crystal & symmetry & theory & result \\
\hline
FeIr2Ge4 & C2/m & r2SCAN & energy above the convex hull 110 meV atom⁻¹; cohesive energy 5.05 eV atom⁻¹; D(EF) 0.31 per eV per atom; γ_bare 5.04 mJ/(mol K²); crystallographic density Dx 10.22 g cm⁻³; E_form (SOC) -0.124 eV atom⁻¹ \\
Ga4Ru5Mn & No. 123 & r2SCAN & energy above the convex hull 30 meV atom⁻¹; cohesive energy 4.91 eV atom⁻¹; D(EF) 0.64 per eV per atom; γ_bare 15.1 mJ/(mol K²); crystallographic density Dx 10.37 g cm⁻³ \\
Ba4AmRu3O12 & C2/m & r2SCAN & energy above the convex hull 0.0 meV atom⁻¹; cohesive energy 5.49 eV atom⁻¹; D(EF) 0.19 per eV per atom; γ_bare 8.8 mJ/(mol K²); crystallographic density Dx 7.28 g cm⁻³; E_form (SOC) -2.335 eV atom⁻¹ \\
Cu4AuSb & F-43m & r2SCAN & energy above the convex hull 108 meV atom⁻¹; cohesive energy 3.51 eV atom⁻¹; D(EF) 0.19 per eV per atom; γ_bare 2.70 mJ/(mol K²); crystallographic density Dx 11.05 g cm⁻³; E_form (SOC) 0.082 eV atom⁻¹ \\
Y2NiIrIn4 & Amm2 & r2SCAN & energy above the convex hull 8 meV atom⁻¹; cohesive energy 4.30 eV atom⁻¹; D(EF) 0.55 per eV per atom; γ_bare 10.40 mJ/(mol K²); crystallographic density Dx 8.69 g cm⁻³; E_form (SOC) -0.602 eV atom⁻¹ \\
MnAg5Br12 & No. 12 & r2SCAN+rVV10 & energy above the convex hull 40 meV atom⁻¹; cohesive energy 2.49 eV atom⁻¹; D(EF) 0.62 per eV per atom; γ_bare 26.3 mJ/(mol K²); crystallographic density Dx 5.39 g cm⁻³ \\
Nb4ZnSe8 & No. 194 & r2SCAN & energy above the convex hull 22 meV atom⁻¹; cohesive energy 4.63 eV atom⁻¹; D(EF) 0.27 per eV per atom; γ_bare 8.3 mJ/(mol K²); crystallographic density Dx 6.45 g cm⁻³ \\
Cr3Cu2GeS8 & No. 166 & r2SCAN & energy above the convex hull 0.0 meV atom⁻¹; cohesive energy 4.04 eV atom⁻¹; D(EF) 0.35 per eV per atom; γ_bare 11.6 mJ/(mol K²); crystallographic density Dx 4.21 g cm⁻³ \\
TiPbS2 & No. 166 & r2SCAN & energy above the convex hull 4 meV atom⁻¹; cohesive energy 4.54 eV atom⁻¹; D(EF) 0.55 per eV per atom; γ_bare 5.16 mJ/(mol K²); crystallographic density Dx 5.92 g cm⁻³; E_form (SOC) -1.177 eV atom⁻¹ \\
Ag5Al4 & C2/m & r2SCAN & energy above the convex hull 31 meV atom⁻¹; cohesive energy 3.21 eV atom⁻¹; D(EF) 0.26 per eV per atom; γ_bare 5.49 mJ/(mol K²); crystallographic density Dx 7.27 g cm⁻³ \\
LaMg2Al2 & I4/mmm & r2SCAN & energy above the convex hull 24 meV atom⁻¹; cohesive energy 3.21 eV atom⁻¹; D(EF) 0.32 per eV per atom; γ_bare 3.75 mJ/(mol K²); crystallographic density Dx 3.31 g cm⁻³ \\
NiGdBC & No. 129 & r2SCAN & energy above the convex hull 0.0 meV atom⁻¹; cohesive energy 6.16 eV atom⁻¹; D(EF) 0.19 per eV per atom; γ_bare 1.76 mJ/(mol K²); crystallographic density Dx 8.05 g cm⁻³ \\